First-principles data

When YSc2SiC (space group P4/mmm) is calculated with r2SCAN, the DOS at the Fermi level is 0.46 per eV per atom.
We ran r2SCAN on SnSiO4 (space group I41md) and found that its optical dielectric constant calculated with r2SCAN is 3.70.
When Cd3Mg3Se5Te (space group P3m1) is calculated with CAM-B3LYP, the calculated VBM–CBM gap is 4.4 eV.
When TaWV2Se8 (space group Imm2) (spins ferromagnetic) is calculated with rVV10, the net magnetization is 0.2 μB per atom.